With strained cells' levels (r2SCAN, without spin-orbit coupling), we obtain for tetragonal SnGe$_{2}$O$_{6}$ (P4$_{2}$/mnm) (temperature: 900, bands: hse06, carriers: holes, doping: 19) a hole deformation potential Ξ$_{h}$ of 0.5 eV.
Calculations on monoclinic AgGaSeS (Cc) with strained cells' levels (r2SCAN, without spin-orbit coupling) yield a hole deformation potential Ξ$_{h}$ of 2.3 eV.
With strained cells' levels (r2SCAN, without spin-orbit coupling), we obtain for LiZn2InTe4 (I-42m) a hole deformation potential Ξ$_{h}$ of 1.4 eV.
With strained cells' levels (r2SCAN, without spin-orbit coupling), we obtain for monoclinic ZnTeO$_{4}$ (P2/c) a hole deformation potential Ξ$_{h}$ of 3.0 eV.